Simulation summary

When Sc3Pt3Zn (Cmcm) is calculated with DFT (r2SCAN), the interband part of Im ε(ω) at a photon energy of 0.5 eV is 54, the interband part of Im ε(ω) at a photon energy of 0.75 eV is 47, the interband part of Im ε(ω) at a photon energy of 1 eV is 43, the interband part of Im ε(ω) at a photon energy of 1.25 eV is 33, the interband part of Im ε(ω) at a photon energy of 1.5 eV is 24 and the interband part of Im ε(ω) at a photon energy of 2 eV is 14.
When WMo$_{3}$ (Pm-3n) is calculated with DFT (r2SCAN), the interband part of Im ε(ω) at a photon energy of 0.5 eV is 127, the interband part of Im ε(ω) at a photon energy of 0.75 eV is 89, the interband part of Im ε(ω) at a photon energy of 1 eV is 71, the interband part of Im ε(ω) at a photon energy of 1.25 eV is 63, the interband part of Im ε(ω) at a photon energy of 1.5 eV is 55 and the interband part of Im ε(ω) at a photon energy of 2 eV is 36.
When Ga$_{2}$Sn$_{3}$ (R-3c) is calculated with DFT (r2SCAN), the interband part of Im ε(ω) at a photon energy of 0.5 eV is 201, the interband part of Im ε(ω) at a photon energy of 0.75 eV is 139, the interband part of Im ε(ω) at a photon energy of 1 eV is 84, the interband part of Im ε(ω) at a photon energy of 1.25 eV is 56, the interband part of Im ε(ω) at a photon energy of 1.5 eV is 44 and the interband part of Im ε(ω) at a photon energy of 2 eV is 27.
When Y3Ga3AlGe2 (P-62m) is calculated with DFT (r2SCAN), the interband part of Im ε(ω) at a photon energy of 0.5 eV is 70, the interband part of Im ε(ω) at a photon energy of 0.75 eV is 44, the interband part of Im ε(ω) at a photon energy of 1 eV is 45, the interband part of Im ε(ω) at a photon energy of 1.25 eV is 45, the interband part of Im ε(ω) at a photon energy of 1.5 eV is 40 and the interband part of Im ε(ω) at a photon energy of 2 eV is 25.
When Au5Ge (C2) is calculated with DFT (r2SCAN), the interband part of Im ε(ω) at a photon energy of 0.5 eV is 84, the interband part of Im ε(ω) at a photon energy of 0.75 eV is 89, the interband part of Im ε(ω) at a photon energy of 1 eV is 54, the interband part of Im ε(ω) at a photon energy of 1.25 eV is 34, the interband part of Im ε(ω) at a photon energy of 1.5 eV is 26 and the interband part of Im ε(ω) at a photon energy of 2 eV is 18.
We ran DFT (r2SCAN) on Na$_{2}$AuSn$_{3}$ (P6$_{3}$/mmc) and found that its interband part of Im ε(ω) at a photon energy of 3 eV is 19 and its interband part of Im ε(ω) at a photon energy of 5 eV is 4.5.
When GaSiP3 (Pnma) is calculated with DFT (r2SCAN), the interband part of Im ε(ω) at a photon energy of 3 eV is 17 and the interband part of Im ε(ω) at a photon energy of 5 eV is 16.
When CaInSn$_{4}$ (Cmmm) is calculated with DFT (r2SCAN), the interband part of Im ε(ω) at a photon energy of 0.5 eV is 132, the interband part of Im ε(ω) at a photon energy of 0.75 eV is 75, the interband part of Im ε(ω) at a photon energy of 1 eV is 60, the interband part of Im ε(ω) at a photon energy of 1.25 eV is 63, the interband part of Im ε(ω) at a photon energy of 1.5 eV is 41 and the interband part of Im ε(ω) at a photon energy of 2 eV is 25.